When orthorhombic Co5 Fe5 Sm1 V2 (Imm2) is calculated with GGA-PBE, the unit-cell volume (26 atoms) is 331.0 Å³. We ran r²SCAN on tetragonal La2 Re1 Ru1 Si2 (P-4m2) and found that its unit-cell volume is 131.8 Å³ and its number of atoms in the cell is 6.